Compound, Symmetry, Case, Functional, Remark, Result, lab value
Heusler Co2MnSb, -, under an applied pressure of 3 GPa, HSE06 hybrid DFT, without LO-TO splitting, maximum zone-center phonon frequency (no LO-TO splitting) 246 cm⁻¹, -
Mg3BN3, P4/mmm, holes, HSE06 with spin–orbit coupling, -, maximum PF/τ at 300 K 43 ×10¹⁰ W/(m K² s); maximum PF/τ at 600 K 95 ×10¹⁰ W/(m K² s); maximum PF/τ at 900 K 130 ×10¹⁰ W/(m K² s), -
Ba2CaAlSi2, Ibam, -, r2SCAN meta-GGA, -, logarithmic volume derivative of the magnetic moment 2.81; bulk modulus B 30.0 GPa, -
MoCu2Ni, P4/mmm, -, r2SCAN meta-GGA, "doubtful: a missing or small moment may come from starting with too little spin, or none; without LO-TO splitting", maximum zone-center phonon frequency (no LO-TO splitting) 238 cm⁻¹, -
Rb2KYbF6, P2_1/c, -, r2SCAN meta-GGA, -, E(VB) − E(VB−1) in the spin channel of the valence-band maximum 0.00 eV; energy offset to the valence-band maximum of the other spin channel 0.98 eV, -
SnGe, Cmcm, on the lattice of AlGe, r2SCAN meta-GGA, -, mean nearest-neighbour (NN) spacing 2.815 Å; average distance from the Sn site to its 4 nearest neighbors 2.892 Å, -
hafnium indium carbide MAX phase, P6_3/mmc, -, r2SCAN meta-GGA, -, temperature coefficient of resistance (TCR) at 300 K 0.38 % per K; ρ(77 K) 1.9 uOhm cm; resistivity of a 8 nm nanowire along the most favorable of the three axes at 300 K 19 uOhm cm; electronic mean free path λ at T = 300 K weighted by contribution to the current 16 nm; Drude scattering time τ at 300 K 22 fs; electronic part of the thermal conductivity at 300 K derived from the electrical resistivity via the W–F law 59 W/mK, -
MgGa2SiN4, I-42m, at 3 GPa, r2SCAN meta-GGA, -, static dielectric constant κ 8.8, -
SrBi2HfO6, R3, -, r2SCAN meta-GGA, -, distance to the convex hull 103 meV per atom; cohesive energy E_c 5.34 eV atom⁻¹; density 8.23 g cm⁻³; formation enthalpy with spin-orbit coupling -2.271 eV atom⁻¹, -
Ba2SrCa7Mg2, I4mm, -, DFT (PBEsol), -, wavenumber of the lowest-lying optical phonon at the Brillouin zone centre (negative if imaginary) 46.15 cm⁻¹, -
ZrTiAs, I4/mmm, -, r2SCAN meta-GGA, -, superconducting T_c for a Coulomb pseudopotential of 0.10 0.00 K; superconducting T_c for a Coulomb pseudopotential of 0.16 0.00 K, -
NbPt, Pmma, -, MS-B86bl, -, calculated band gap E_g 0.00 eV, "NbPt (phase not stated): band gap 0 eV (a metal, no gap)"
In0.1875Ga0.8125N/Al0.5Ga0.5N on GaN(10−10), -, -, HSE06 with spin–orbit coupling, -, conduction band offset E_c(second layer) − E_c(first layer) 0.971 eV; calculated E_g(first layer) 2.484 eV; calculated E_g(second layer) 3.979 eV, -
La2SiO4Se, Pbcm, -, r2SCAN meta-GGA, -, r2SCAN gap without SOC 2.89 eV, -
LaYS3, Pnma, at 600 K, r2SCAN meta-GGA, -, cutoff frequency for 50% of the phonon heat transport in 100 nm grains 63 cm⁻¹; cutoff frequency for 90% of the phonon heat transport in 100 nm grains 152 cm⁻¹, -
HfTiSi, P-62m, -, r2SCAN meta-GGA, -, bulk modulus B_0 151 GPa, -
LaY3Sb4, Cmmm, -, r2SCAN+rVV10, -, "resistivity × MFP, worst axis 103 ×10⁻¹⁶ Ω m²", -
HfTi2Al4, I4/mmm, -, PET-OMAD-S (machine-learned potential), -, Voigt–Reuss–Hill shear modulus 64.43 GPa; E_Hill 160.0 GPa; elastic tensor component C11 186.5 GPa; elastic tensor component C12 87.42 GPa; elastic tensor component C13 63.52 GPa; elastic tensor component C33 142.8 GPa, -
BaAuZnGa2, I-4m2, -, r2SCAN meta-GGA, -, wavelength of the reflectance dip 400 nm; R at the reflectance dip 44 %, -
ZrTi2Pt4Sb4, I-42m, -, r2SCAN meta-GGA, -, EFG V_zz (Zr) -2.89 ×10²¹ V/m²; EFG asymmetry (Zr) 0.00; magnitude of the Zr quadrupole coupling constant 12.3 MHz; max. NQR freq. (Zr) 3.69 MHz; EFG V_zz (Ti) 0.80 ×10²¹ V/m²; EFG asymmetry (Ti) 0.00, -
Ca2Cu3AgAs4, P-4m2, -, r2SCAN meta-GGA, "metallic, and in good metals electrons carry most of the heat", K/μ 2.93; compressional wave velocity 4.48 km/s; shear sound velocity 2.17 km/s; v_m 2.44 km/s; Debye temperature 275 K; minimum lattice thermal conductivity κ_min 0.70 W/mK, -
Bi3CrO7, C222_1, -, r2SCAN+U, -, average Bi Bader charge 2.08 e; average Cr Bader charge 2.01 e; average O Bader charge -1.18 e, -
Ba4Ir3NbO12, R-3m, absolute temperature 300 K, r2SCAN meta-GGA, -, κ_lat 4.4 W/mK; κ_L (isotopically pure) 4.4 W/mK; phonon thermal conductivity κ_ph in grains of size 100 nm 3.4 W/mK; lattice contribution to the thermal diffusivity 1.8 mm²/s; C_V per unit volume 2.41 MJ/(m³ K); heat-capacity-weighted relative anharmonic linewidth (% of phonon frequency) 1.4, -
RbSm3Hf4Sb2Te2O24, P-3, -, r2SCAN meta-GGA, -, cell volume per atom 14.6 Å³/atom, -
ordered Hg0.5Zn0.5S, Pna2_1, -, HSE06 hybrid DFT, -, distance from Zn to its farthest first-shell neighbor 2.359 Å, -
MgZnSn2As4, I-4, absolute temperature 600 K, r2SCAN+rVV10, -, intragrain lattice thermal conductivity along a for a grain size of 100 nm 2.9 W/mK; b-axis lattice thermal conductivity of a single 100 nm grain 2.9 W/mK; c-axis lattice thermal conductivity of a single 100 nm grain 2.9 W/mK, -
P63/mmc TaS2(0001) on R3m InGaZnO4(11-20), -, -, r2SCAN+rVV10, this method failed a lab check: work of separation, interfacial work of separation 0.41 J/m^2, -
(110)-oriented ZrSnTe3 surface, Fddd, -, r2SCAN meta-GGA, -, E_surf 0.20 J/m^2, -
yttrium molybdate, C2/c, -, r2SCAN meta-GGA, -, C44 30.0 GPa; C55 33.1 GPa; C66 42.7 GPa; C15 0.7 GPa; C25 2.3 GPa; C35 -9.8 GPa, -
B3PAsSb, Imm2, -, rSCAN, doubtful: it includes the strain energy of another functional's geometry, formation energy per atom 0.02 eV atom⁻¹, -
osmium monosilicide, Pm-3m, -, r2SCAN meta-GGA, -, calculated E_gap with SO coupling 0.00 eV, "OsSi (cubic, P213): band gap 0.34 eV"
Ge6Si3P4S12, P-43m, -, r2SCAN meta-GGA, -, cell volume per atom 50.4 Å³/atom, -